We ran HSE on TiAl₂ (space group Cmcm, No. 63) and found that its unit cell volume (Z = 4) is 191.7 Å³.
We ran r²SCAN+rVV10 on Ba₂GaTe₄ (space group P2₁/c, No. 14) and found that its unit cell volume is 2076 Å³ and its number of formula units Z is 8.
We ran r²SCAN on ordered inverse spinel magnesium indate (space group P4₁22, No. 91) and found that its unit cell volume (28 atoms) is 349.4 Å³.
We ran GGA-PBEsol on TiNbO₄ (space group Cmmm, No. 65) and found that its unit cell volume (12 atoms) is 132.1 Å³ and its volume per atom is 11.01 Å³.
We ran r²SCAN on Sr₇Ti₆Ir₂NbO₂₄ (space group P1, No. 1) and found that its unit cell volume (Z = 1) is 481.6 Å³.
When Ti₂HfVGe₂ (space group P-4m2, No. 115) is calculated with LDA, the unit cell volume (6 atoms) is 94.49 Å³ and the volume per atom is 15.75 Å³.
We ran HISS+SOC on AuPb (space group P6₃/mmc, No. 194) and found that its unit cell volume (4 atoms) is 99.33 Å³ and its volume per atom is 24.83 Å³.
When Al₂SeS (space group R3m, No. 160) is calculated with PBEsol+D3, the unit cell volume (hexagonal axes) is 269.4 Å³ and the number of formula units Z is 3.
We ran HSE on K2Zn(CN)4 (space group Fd-3m) and found that its unit cell volume (Z = 8) is 2018 Å³.
When Sc₂MgC (space group P-3m1, No. 164) is calculated with r²SCAN, the unit cell volume is 153.3 Å³ and the number of atoms in the cell is 8.
When Ba₂WS₅ (space group I4mm, No. 107) is calculated with r²SCAN+rVV10, the unit cell volume is 432.6 Å³ and the number of formula units Z is 2.
We ran GGA-PBEsol on ZrHfO₄ (space group Pnc2, No. 30) and found that its unit cell volume is 146.0 Å³, its number of formula units Z is 2 and its volume per atom is 12.16 Å³.
We ran r²SCAN on TaAu (space group P4/mmm, No. 123) and found that its unit cell volume is 34.64 Å³, its number of atoms in the cell is 2 and its volume per atom is 17.32 Å³.
We ran PET-OMat-S (machine-learned potential) on Ta₄Pd₅Au (space group Cmmm, No. 65) and found that its unit cell volume is 327.8 Å³ and its number of atoms in the cell is 20.
When SnWS2Se2 (space group P2/m) is calculated with optB88-vdW, the unit cell volume is 138.2 Å³, the number of atoms in the cell is 6 and the volume per atom is 23.03 Å³.
We ran TPSS on cubic perovskite SrNbO₃ (space group Pm-3m, No. 221) and found that its unit cell volume is 68.19 Å³ and its number of formula units Z is 1.
We ran PW91 on B2 cobalt monosilicide and found that its unit cell volume is 21.84 Å³, its number of formula units Z is 1 and its volume per atom is 10.92 Å³.
When ZrRhCuSn (space group F-43m, No. 216) is calculated with MACE-MPA-0 (machine-learned potential), the unit cell volume (Z = 4) is 273.4 Å³.
We ran r²SCAN on Sb₃Al₂N₅ (space group I-4m2, No. 119) and found that its unit cell volume (Z = 2) is 294.7 Å³.
When BaSc2O4 (space group C2/c) is calculated with r²SCAN, the unit cell volume is 1174 Å³ and the number of formula units Z is 12.
When CdSbGaS₄ (space group I-4, No. 82) is calculated with GGA-PBEsol, the unit cell volume is 343.3 Å³ and the number of atoms in the cell is 14.
When PtCu₂Al (space group P2/m, No. 10) is calculated with GGA-PBEsol, the unit cell volume (Z = 1) is 52.08 Å³ and the volume per atom is 13.02 Å³.
We ran r²SCAN on Hf₄PdPtNi₂Si₄ (space group Pm, No. 6) and found that its unit cell volume is 206.5 Å³, its number of formula units Z is 1 and its volume per atom is 17.21 Å³.
When Heusler ZrCu₂Al (space group Fm-3m, No. 225) is calculated with GGA-PBE, the unit cell volume (16 atoms) is 244.4 Å³.
We ran GGA-PBEsol on SrEuCu₂As₂ (space group P-3m1, No. 164) and found that its unit cell volume is 125.0 Å³ and its number of formula units Z is 1.
When Li2PdIn (space group F-43m) is calculated with LDA, the unit cell volume is 240.8 Å³, the number of formula units Z is 4 and the volume per atom is 15.05 Å³.
When HfTi₃Si₈ (space group Amm2, No. 38) is calculated with PET-OMAD-S (machine-learned potential), the unit cell volume (24 atoms) is 346.4 Å³ and the volume per atom is 14.43 Å³.
When manganese trifluoride (space group C2/m, No. 12) is calculated with PBE+U, the unit cell volume is 210.7 Å³ and the number of formula units Z is 4.
We ran HSE12s on Ba₂AgHg₃Ga₆ (space group P-6m2, No. 187) and found that its unit cell volume is 285.8 Å³ and its number of atoms in the cell is 12.
When In₂Al₃P₂Sb₃ (space group R3m, No. 160) is calculated with PET-OMat-S (machine-learned potential), the unit cell volume (hexagonal axes) is 856.2 Å³, the number of atoms in the cell is 30 and the volume per atom is 28.54 Å³.
We ran rVV10 on C₂₄H₁₅F₆O₈PS₈ (space group P-1, No. 2) and found that its unit cell volume is 693.6 Å³ and its number of formula units Z is 1.
We ran r²SCAN on SrGa (space group Cmcm, No. 63) and found that its unit cell volume (Z = 4) is 250.2 Å³.